| Formula | Space group | Theory | Result |
|---|---|---|---|
| CaCN2 | C2/m | LDA | unit cell volume (8 atoms) 109.6 Å³ |
| La2RuAlO6 | P4/mmm | GGA-PBEsol | cell volume 114.2 Å³; number of formula units Z 1; volume per atom 11.42 Å³ |
| rhombohedral graphite (C) | R-3m | LDA | unit cell volume (hexagonal axes, 6 atoms) 51.58 Å³ |
| MgB4 | Pnma | vdW-DF2 | volume of the unit cell (20 atoms) 181.0 Å³ |
| Cu5SeS4 | C2/m | r2SCAN+rVV10 | unit cell volume (120 atoms) 2051 Å³ |
| Y2Ge3 | Immm | r2SCAN+SOC | unit-cell volume 217.9 Å³; number of atoms in the cell 10 |
| SrGa2H2 | P-3m1 | GGA-PBEsol | unit-cell volume 75.22 Å³; number of formula units Z 1; volume per atom 15.04 Å³ |
| Cu8Si | I4/mmm | revTPSS | volume of the unit cell (Z = 2) 204.1 Å³ |
| Ge2CN4 | Aea2 | GGA-PBEsol | volume of the unit cell (Z = 4) 414.8 Å³ |
| La3Ta2N5O2 | I4/mmm | r²SCAN | volume of the conventional unit cell (Z = 2) 342.5 Å³; volume per atom 14.27 Å³ |
| Na2O2 | P63/mmc | r2SCAN+rVV10 | unit cell volume 96.00 Å³; number of atoms in the cell 8 |
| Cd3Zn2Te5 | Cm | PET-OMat-S (machine-learned potential) | unit cell volume 669.2 Å³; number of formula units Z 2 |